Q: What does PBE0 give for Au2CaSiTe4 (space group I-42m)?
A: The volume of the conventional unit cell (16 atoms) is 517.3 Å³.

Task: estimate the DFT (LDA) result for AlB2-type scandium diboride (space group P6/mmm, hexagonal).
Answer: volume of the conventional unit cell (Z = 1) 28.75 Å³

Q: What does r2SCAN+D3 give for trigonal iron(II) bromide (space group P-3m1, trigonal) (remark: D3 may have made this false)?
A: The volume of the conventional unit cell (3 atoms) is 75.06 Å³.

Q: What does PET-OMAD-S (machine-learned potential) give for tetragonal NbTaN (space group P4/nmm, tetragonal)?
A: The volume of the conventional unit cell is 77.69 Å³ and the number of formula units Z is 2.

Q: What does r2SCAN+SOC give for rhombohedral Pb4SSe2Te (space group R3m, rhombohedral)?
A: The volume of the conventional unit cell (hexagonal axes) is 936.8 Å³ and the number of formula units Z is 3.

Q: What does DFT-r2SCAN give for orthorhombic Cd2Ni9B9 (space group Cmcm, orthorhombic)?
A: The volume of the conventional unit cell is 732.0 Å³ and the number of formula units Z is 4.

Q: What does DFT-r2SCAN give for ScRh2Ga (space group P4/mmm)?
A: The volume of the conventional unit cell (Z = 1) is 59.12 Å³ and the volume per atom is 14.78 Å³.

Task: estimate the DFT-PBE result for monoclinic ordered YSc0.5In0.5N2 (space group Cm, monoclinic).
Answer: volume of the conventional unit cell (16 atoms) 216.8 Å³

Task: estimate the PET-OMat-S (machine-learned potential) result for tetragonal Ga2NiTa (space group P4/mmm, tetragonal).
Answer: volume of the conventional unit cell (4 atoms) 58.22 Å³

Q: What does rVV10 give for monoclinic iodine monochloride (space group Cm, monoclinic)?
A: The volume of the conventional unit cell is 295.2 Å³, the number of formula units Z is 4 and the volume per atom is 36.90 Å³.

Q: What does DFT-r2SCAN give for monoclinic Ni2La2I (space group P2/m, monoclinic)?
A: The volume of the conventional unit cell (20 atoms) is 530.0 Å³ and the volume per atom is 26.50 Å³.

Task: estimate the DFT-r2SCAN result for LaTa3O9 (space group Pnma).
Answer: volume of the conventional unit cell 634.4 Å³, number of atoms in the cell 52 and volume per atom 12.20 Å³